DFT results

Calculations on Ni3Ru2 (space group Cmcm, #63) with DFT (r2SCAN) yield a volume of the conventional unit cell of 236.4 Å³ and a number of atoms in the cell of 20.